{"formula": "ScIrBi", "sg": "F-43m", "xc": "r2SCAN", "calculated E_gap with SO coupling [eV]": 0.00}